Computed values

[r²SCAN+rVV10] Zn3In2Se6 (zinc indium selenide) [R3, rhombohedral]: cell volume V (hexagonal axes) = 831.9 Å³, number of formula units Z = 3